DFT results

compound, space group, expt., functional, r2SCAN band gap without spin-orbit coupling [eV]
2H-copper(I) gallium oxide, -, CuGaO2 (delafossite): optical gap 3.6 eV (direct absorption edge), DFT (r2SCAN), 1.31
AcN3W, R3c, -, DFT (r2SCAN), 1.31
Ag3F3O3W, R3, -, DFT (r2SCAN), 1.95
Ba3P4W, Pbca, -, DFT (r2SCAN), 1.09
AcC2LiN4, P21/m, -, DFT (r2SCAN), 3.73
Sr2PaScSb4, P2/m, -, DFT (r2SCAN), 0.44
C9H4OF4, P1, -, DFT (r2SCAN), 3.63
Au2CsP2Rb3, Pm, -, DFT (r2SCAN), 1.06
K3Na(SeO4)2 (tripotassium sodium diselenate), C2/c, -, DFT (r2SCAN), 4.70
CaSnSr, P-62m, -, DFT (r2SCAN), 0.16
AgPSe3, C2/m, -, DFT (r2SCAN), 1.00
F8H2PbPt, C2/m, -, DFT (r2SCAN), 2.61
H3O8RbS2, P21/c, -, DFT (r2SCAN), 6.58
C7H5I2O2Re, C2/m, -, DFT (r2SCAN), 2.13
Ca2NbO6Sc, C2/m, -, DFT (r2SCAN), 3.63
AgF6IrMg, P-31c, -, DFT (r2SCAN), 2.54
CsNaBe2F6, C2/c, -, DFT (r2SCAN), 7.75
PbHgF4, I4/mcm, -, DFT (r2SCAN), 2.39
Br6InLu, C2, -, DFT (r2SCAN), 3.11
F7NbRb2, C2/c, -, DFT (r2SCAN), 5.35
CdMgSSe, P3m1, -, DFT (r2SCAN), 2.00
C12H18Cl2N2O2, P-1, -, DFT (r2SCAN), 3.01
C5H6ClN3O3, P21/c, -, DFT (r2SCAN), 2.88
Ba4GeP4, P42/nmc, -, DFT (r2SCAN), 0.58